[r2SCAN] Mn₃CuGa₂ (space group P3̄m1, trigonal) (remark: the magnetic order is undecided): total magnetic moment = 3.5 μB/formula unit
[r2SCAN] FeSb2 (space group Pnnm): total magnetic moment = 0.00 μB/formula unit